Calculated properties

r2SCAN+rVV10 run on Cu4Mn13Al11Te32 (P-4) finished: unit cell volume (60 atoms) = 1799 Å³, volume per atom = 29.99 Å³
rVV10 run on trigonal ZrMo2O8 (P-3m1, No. 164) (remark: doubtful: it relaxed to a cell whose proportions differ from the given one's by over 8%) finished: unit cell volume = 176.0 Å³, number of formula units Z = 1, volume per atom = 16.00 Å³
LDA run on monoclinic MgHgCd2Te4 (Cm, No. 8) finished: unit cell volume = 520.0 Å³, number of atoms in the cell = 16
r²SCAN run on monoclinic ZnPdScF7 (P21/c, No. 14) finished: unit cell volume (40 atoms) = 516.0 Å³
r2SCAN+rVV10 run on rhombohedral Na3(OH)Te (R3m, No. 160) finished: unit cell volume (hexagonal axes) = 323.1 Å³, number of formula units Z = 3
r²SCAN run on cubic V3Os (Fm-3m, No. 225) finished: unit cell volume (Z = 4) = 211.8 Å³
PET-OMat-S (machine-learned potential) run on monoclinic ScCrW4 (Cm, No. 8) finished: unit cell volume (Z = 2) = 192.2 Å³
HSE run on trigonal ZrGe5O3 (P31m, No. 157) finished: unit cell volume = 138.5 Å³, number of atoms in the cell = 9, volume per atom = 15.39 Å³
HSE run on Y2ScGaN4 (C2) finished: unit cell volume = 405.8 Å³, number of atoms in the cell = 32
GGA-PBE run on 1T-NbS2 (P-3m1, No. 164) finished: unit cell volume = 65.16 Å³, number of formula units Z = 1
r²SCAN run on rhombohedral Ca2LuSbO6 (R-3, No. 148) finished: unit cell volume (hexagonal axes, 30 atoms) = 391.3 Å³
r²SCAN run on Rb4ZnH6 (Cm) finished: unit cell volume = 501.4 Å³, number of atoms in the cell = 22
SCAN run on beta-Mg2Si finished: unit cell volume (12 atoms) = 253.4 Å³
PET-MAD-S 1.6 (machine-learned potential) run on tetragonal ScRhCu2 (P4/mmm, No. 123) finished: unit cell volume = 56.02 Å³, number of atoms in the cell = 4
r²SCAN run on rhombohedral SrNiCl6 (R-3, No. 148) finished: unit cell volume (hexagonal axes, Z = 3) = 585.6 Å³
r²SCAN run on orthorhombic Dy2BC (Cmcm, No. 63) finished: unit cell volume (Z = 4) = 268.0 Å³, volume per atom = 16.75 Å³